Simulation summary

We ran r²SCAN+rVV10 on C5H7N9 (Pc) and found that its mean Bader charge on carbon atoms is 1.00 e, its mean Bader charge on hydrogen atoms is 0.48 e and its mean Bader charge on nitrogen atoms is -0.93 e. When Ag5 Al1 Zn6 (Immm) is calculated with DFT-r2SCAN, the mean Bader charge on silver atoms is -0.33 e, the mean Bader charge on zinc atoms is 0.14 e and the mean Bader charge on aluminum atoms is 0.77 e. When Cl1 H5 Sr3 (Cmcm) is calculated with DFT-r2SCAN, the mean Bader charge on strontium atoms is 1.51 e, the mean Bader charge on hydrogen atoms is -0.74 e and the mean Bader charge on chlorine atoms is -0.86 e. We ran DFT-r2SCAN on Al5 Mg1 Pt2 (Immm) and found that its mean Bader charge on magnesium atoms is 1.60 e, its mean Bader charge on platinum atoms is -4.30 e and its mean Bader charge on aluminum atoms is 1.40 e. When Ag2 K1 Sb1 Se4 (I-42m) is calculated with r²SCAN+rVV10, the mean Bader charge on potassium atoms is 0.83 e, the mean Bader charge on silver atoms is 0.35 e, the mean Bader charge on antimony atoms is 1.19 e and the mean Bader charge on selenium atoms is -0.68 e. We ran r²SCAN+U on Ca1 La1 Mn1 Nb1 O6 (Pc) and found that its mean Bader charge on calcium atoms is 1.61 e, its mean Bader charge on lanthanum atoms is 2.16 e, its mean Bader charge on manganese atoms is 1.49 e, its mean Bader charge on niobium atoms is 2.78 e and its mean Bader charge on oxygen atoms is -1.34 e. When Na1 O5 P1 U1 (C2/c) is calculated with r²SCAN+U, the mean Bader charge on sodium atoms is 0.91 e, the mean Bader charge on uranium atoms is 2.67 e, the mean Bader charge on phosphorus atoms is 3.87 e and the mean Bader charge on oxygen atoms is -1.49 e. When Cr1 Fe2 Pt8 (C2/m) is calculated with DFT-r2SCAN, the mean Bader charge on chromium atoms is 1.18 e, the mean Bader charge on iron atoms is 0.96 e and the mean Bader charge on platinum atoms is -0.39 e. When Pd3 Sc2 Si2 (Pbam) is calculated with DFT-r2SCAN, the mean Bader charge on scandium atoms is 1.64 e, the mean Bader charge on palladium atoms is -1.07 e and the mean Bader charge on silicon atoms is -0.02 e. When Au5 La2 Pd5 (Pmmm) is calculated with DFT-r2SCAN, the mean Bader charge on lanthanum atoms is 1.75 e, the mean Bader charge on palladium atoms is -0.29 e and the mean Bader charge on gold atoms is -0.41 e. When La2 Pd8 Sb1 (Amm2) is calculated with DFT-r2SCAN, the mean Bader charge on lanthanum atoms is 1.68 e, the mean Bader charge on palladium atoms is -0.45 e and the mean Bader charge on antimony atoms is 0.21 e. We ran DFT-r2SCAN on Ag4Au2Ga (P-1) and found that its mean Bader charge on silver atoms is 0.08 e, its mean Bader charge on gold atoms is -0.35 e and its mean Bader charge on gallium atoms is 0.39 e. When Ba1 Gd2 O5 Pt1 (P4/mbm) is calculated with DFT-r2SCAN, the mean Bader charge on barium atoms is 1.55 e, the mean Bader charge on gadolinium atoms is 2.11 e, the mean Bader charge on platinum atoms is 0.70 e and the mean Bader charge on oxygen atoms is -1.29 e. When Co1 Hf2 Ni1 (P4/mmm) is calculated with DFT-r2SCAN, the mean Bader charge on hafnium atoms is 1.37 e, the mean Bader charge on cobalt atoms is -1.29 e and the mean Bader charge on nickel atoms is -1.45 e. We ran r²SCAN+rVV10 on C4H12BKO12Sr (P1) and found that its mean Bader charge on potassium atoms is 0.89 e, its mean Bader charge on strontium atoms is 1.71 e, its mean Bader charge on hydrogen atoms is 0.53 e, its mean Bader charge on boron atoms is 2.42 e, its mean Bader charge on carbon atoms is 1.12 e and its mean Bader charge on oxygen atoms is -1.32 e. We ran r²SCAN+rVV10 on Cs3TlAu6S5 (P31m) and found that its mean Bader charge on cesium atoms is 0.82 e, its mean Bader charge on thallium atoms is 0.53 e, its mean Bader charge on gold atoms is 0.00 e and its mean Bader charge on sulfur atoms is -0.60 e.